compound & space group & functional & remark & result \\
\hline
Pb₃GeSe₄ & R3m & r2SCAN+rVV10 shifted to the HSE06 gap & - & static refractive index n(0) 3.88; high-frequency dielectric constant ε_∞ 15.0; real part of the complex refractive index at 589 nm 4.80; double refraction at long wavelengths 0.204; birefringence value (Δn) at λ = 589 nm 0.357; threshold energy for direct absorption of 1 per micrometer 1.26 eV \\
Cs₃(B₁₂H₁₂)I & R-3m & r2SCAN & without LO-TO splitting & ω_max(Γ) 2581 cm⁻¹ \\